Calculated properties

Task: estimate the r2SCAN meta-GGA result for triclinic K2Pu3O8(TeO3)2 in P-1, No. 2.
Answer: unit cell volume 354.7 Å³, number of formula units Z 1 and volume per atom 16.89 Å³

Q: What does r2SCAN+rVV10 give for monoclinic Cu2ZnSiTeS3 in Cm, No. 8?
A: The unit cell volume is 313.1 Å³ and the number of atoms in the cell is 16.

Task: estimate the r2SCAN meta-GGA result for orthorhombic HfMo2B3 in Cmcm, No. 63.
Answer: unit cell volume 264.0 Å³ and number of atoms in the cell 24

Q: What does r2SCAN meta-GGA give for Au2InBi3 in Amm2?
A: The unit cell volume is 315.8 Å³ and the number of formula units Z is 2.

Q: What does r2SCAN+rVV10 give for rhombohedral ordered Rb1.5Li1.5As in R-3m, No. 166?
A: The unit cell volume (hexagonal axes) is 730.1 Å³, the number of atoms in the cell is 24 and the volume per atom is 30.42 Å³.

Q: What does r2SCAN meta-GGA give for rhombohedral manganese antimony telluride in R-3m, No. 166?
A: The unit cell volume (hexagonal axes) is 663.8 Å³ and the number of atoms in the cell is 21.

Q: What does r2SCAN meta-GGA give for trigonal NiHf2N2 in P-3m1, No. 164?
A: The unit cell volume is 71.35 Å³ and the number of atoms in the cell is 5.

Q: What does r2SCAN+U+rVV10 give for TlGd2CuO4 in P-3m1?
A: The unit cell volume is 132.2 Å³, the number of atoms in the cell is 8 and the volume per atom is 16.52 Å³.

Q: What does r2SCAN+D4 give for tetragonal FrAl2SbTe2 in P-4m2, No. 115?
A: The unit cell volume is 208.6 Å³, the number of atoms in the cell is 6 and the volume per atom is 34.77 Å³.

Q: What does r2SCAN meta-GGA give for triclinic Ni2Pt3 in P-1, No. 2?
A: The unit cell volume (10 atoms) is 137.0 Å³ and the volume per atom is 13.70 Å³.

Task: estimate the GGA-PBEsol result for monoclinic ordered AgZnIn0.5Ga0.5 in Pm, No. 6.
Answer: unit cell volume (6 atoms) 103.3 Å³ and volume per atom 17.22 Å³

Q: What does r2SCAN meta-GGA give for monoclinic Ti3CSe3 in P2_1/m, No. 11?
A: The unit cell volume is 239.4 Å³ and the number of formula units Z is 2.